r2SCAN + SOC run on tetragonal ClPrTe (P4/nmm) (remark: The undoped crystal's own electrons and holes change the coefficient by 10 μV/K or more up to 10¹⁸ per cm³ at 600 K and up to 10¹⁹ at 900 K, and the second set's often at heavier doping and lower temperature too. Those values hang on the gap, and on giving electrons and holes the same relaxation time. r2SCAN usually makes a gap too narrow. In the DFT code and without spin-orbit coupling, HSE06 gives these bands a gap of 1.01 eV) finished: intrinsic carrier conc. (T = 300 K) = 1.3e+15 cm^-3, intrinsic carrier conc. (T = 600 K) = 3.2e+17 cm^-3, intrinsic carrier conc. (T = 900 K) = 2.8e+18 cm^-3
r2SCAN+U run on CaLaFeTaO6 (Pc), at 300 K finished: heat-carrier mean free path (median) = 34 nm, median group velocity vg of the heat carriers = 2.8 km/s, median phonon scattering time for heat-carrying modes = 9.2 ps
r²SCAN run on hexagonal Ag3BaPd2 (P6/mmm) finished: interband imaginary permittivity ε″ at 0.5 eV = 9.9, interband imaginary permittivity ε″ at 0.75 eV = 15, interband imaginary permittivity ε″ at 1 eV = 33, interband imaginary permittivity ε″ at 1.25 eV = 23, interband imaginary permittivity ε″ at 1.5 eV = 17, interband imaginary permittivity ε″ at 2 eV = 9.5
r²SCAN run on tetragonal RhTa4V3 (P4/mmm) finished: worst-axis ρ0λ = 17.2 ×10⁻¹⁶ Ω m²
r²SCAN run on rhombohedral MnO6PbTl2 (R3) finished: in-plane (ab) hole effective mass = 1.7 m_0, c-axis hole effective mass = 1.6 m_0
PBEsol run on monoclinic Ca2O6TiW (C2/m) finished: incompressibility = 189 GPa
r²SCAN run on triclinic BaGa2S6Si (P1) finished: Ba phonon band center = 56 cm⁻¹, Ga phonon band center = 185 cm⁻¹, Si phonon band center = 399 cm⁻¹, S phonon band center = 253 cm⁻¹
r²SCAN run on trigonal I2O18Zn11 (0001) (P-3) finished: E_vac − E_VBM = 8.38 eV